composition, source, volume of the unit cell [Å³]
"CoSb (NiAs type, P63/mmc, 4 atoms per cell)", measured, 67